DFT results

r2SCAN run on cubic RbAg3Ca4F12 in Im-3, No. 204 finished: electron band mass = 0.65 mₑ
r²SCAN+rVV10 run on BaSrCa2Sb2O in I4mm finished: electron band mass = 0.23 mₑ
r2SCAN run on monoclinic Y(SeO3)2 in P2_1/c, No. 14 finished: electron band mass = 9.60 mₑ
r2SCAN run on RbKZrO3 in C2/c finished: electron band mass = 0.51 mₑ